| Crystal | Symmetry | Theory | Remark | Result |
|---|---|---|---|---|
| NiAl3 | R-3m | DFT-LDA | - | volume of the unit cell (hexagonal axes) 163.4 Å³; number of atoms in the cell 12 |
| ordered Ga$_{0.2}$Al$_{0.8}$As$_{0.4}$Sb$_{0.6}$ | Cm, monoclinic | DFT (PBEsol) | - | volume of the unit cell (20 atoms) 527.7 Å³ |
| HfMoSi | P-62m, hexagonal | DFT (PBE) | - | cell volume V 149.5 Å³; number of formula units Z 3; volume per atom 16.61 Å³ |
| CaMn$_2$P$_2$ | P2$_1$/m, monoclinic | r2SCAN meta-GGA | doubtful | unit cell volume (Z = 2) 179.3 Å³; volume per atom 17.93 Å³ |
| NaLa$_2$TlTe$_4$ | P2/m, monoclinic | PET-OMat-S (machine-learned potential) | - | cell volume V 297.5 Å³; number of atoms in the cell 8; volume per atom 37.19 Å³ |
| HgZnCdSe$_3$ | Cc, monoclinic | r2SCAN meta-GGA | - | unit cell volume 643.5 Å³; number of atoms in the cell 24 |
| Pd$_2$Zn | I4/mmm, tetragonal | DFT (PBEsol) | - | volume of the unit cell (Z = 2) 83.76 Å³ |
| kesterite copper magnesium tin sulfide | - | DFT (PBE) | - | volume of the unit cell (16 atoms) 338.5 Å³ |
| Hf$_3$Si$_5$ | P-6m2, hexagonal | r2SCAN meta-GGA | - | cell volume V 144.7 Å³; number of atoms in the cell 8 |
| Ag$_2$TeSO$_6$ | Cm, monoclinic | SevenNet-l3i5+D3(BJ) (machine-learned potential) | - | unit cell volume (Z = 2) 304.3 Å³ |
| AgAuCuSbTe4 | P222 | DFT (PBEsol) | - | volume of the conventional unit cell (Z = 1) 205.8 Å³ |
| Ba$_2$Rh$_3$ | P-3m1, trigonal | r2SCAN meta-GGA | - | cell volume V (5 atoms) 161.8 Å³ |
| Ta3Ag | Pm-3m | DFT (PBEsol) | - | unit cell volume (Z = 1) 69.36 Å³ |
| CsTlSe | C2/m | DFT (PBE) | - | unit cell volume 523.9 Å³; number of atoms in the cell 12; volume per atom 43.66 Å³ |
| B2 europium monoselenide | - | r²SCAN+rVV10 | - | volume of the unit cell 50.92 Å³; number of formula units Z 1 |
| Co$_3$Rh | P-6m2, hexagonal | PET-OMat-S (machine-learned potential) | - | conventional cell volume (Z = 1) 47.38 Å³ |
| Ta$_3$Ge$_5$ | Pmmm, orthorhombic | PET-OMat-S (machine-learned potential) | - | unit cell volume 136.8 Å³; number of formula units Z 1; volume per atom 17.10 Å³ |
| MgGdFe4 | No. 216 | DFT (PBEsol) | not the ground state | volume of the unit cell 343.7 Å³; number of formula units Z 4; volume per atom 14.32 Å³ |
| C$_{14}$H$_{18}$Au$_2$Cl$_4$N$_2$ | C2/m, monoclinic | rVV10 | - | volume of the conventional unit cell (80 atoms) 885.4 Å³; volume per atom 11.07 Å³ |
| BaMn$_2$PBi | I4mm, tetragonal | DFT (PBEsol) | not the ground state | unit cell volume 212.3 Å³; number of formula units Z 2; volume per atom 21.23 Å³ |
| Y$_8$PdAg$_2$ | C2/m, monoclinic | r2SCAN meta-GGA | - | conventional cell volume 607.9 Å³; number of formula units Z 2 |
| ordered TiS$_{1.5}$Se$_{0.5}$ | Pm, monoclinic | vdW-DF-cx | - | conventional cell volume 117.5 Å³; number of atoms in the cell 6; volume per atom 19.58 Å³ |
| ordered IrMo$_{0.5}$W$_{0.5}$O$_5$ | Cm, monoclinic | DFT-LDA | - | unit cell volume (28 atoms) 354.8 Å³ |
| AlB$_3$N$_4$ | P-43m, cubic | PET-OMAD-S (machine-learned potential) | - | conventional cell volume (8 atoms) 55.73 Å³ |